First-principles data

- YSbSe<sub>3</sub> (No. 36): r2SCAN unit-cell volume 590.2 Å³, number of atoms in the cell 20
- FeB-type HfSi: PBEsol unit-cell volume (Z = 4) 133.4 Å³